DFT results

orthorhombic Au2O3(100) on a hexagonal WSe2(0001) substrate by r²SCAN+rVV10 with HSE06 band edges -> valence offset (film less substrate) -1.47 eV, conduction offset (film less substrate) -0.38 eV